First-principles data

We ran PET-OMAD-S (machine-learned potential) on PdRhSe3 (R-3, no. 148) and found that its unit-cell volume (hexagonal axes) is 573.2 Å³, its number of atoms in the cell is 30 and its volume per atom is 19.11 Å³.

When Fe4IrGa5 (P4/mmm, no. 123) is calculated with PBEsol, the volume of the unit cell (Z = 1) is 120.5 Å³.